DFT results

* ThSi2-type YSi2: DFT (LDA) conventional cell volume (Z = 4) 220.3 Å³
* Ti2IrPtNi2Zn2 (P-4m2): hybrid DFT (HSE06) conventional cell volume (8 atoms) 108.4 Å³, volume per atom 13.55 Å³
* Ga3Al3As2N4 (Cm, no. 8): PET-OMat-S (machine-learned potential) conventional cell volume 344.1 Å³, number of formula units Z 2
* KBeF3 (Pbcm, no. 57): r2SCAN+rVV10 conventional cell volume 252.0 Å³, number of formula units Z 4
* SnSSe (Cc, no. 9): DFT (r2SCAN) conventional cell volume (Z = 4) 369.7 Å³, volume per atom 30.81 Å³
* ScPd3Au3 (R-3, no. 148): DFT (PBEsol) conventional cell volume (hexagonal axes, Z = 6) 677.9 Å³
* LaOI (P4/nmm, no. 129): PBE+D3 conventional cell volume (Z = 2) 158.0 Å³
* SrCo2Ga2 (Fddd, no. 70): DFT (PBEsol) conventional cell volume (Z = 8) 708.5 Å³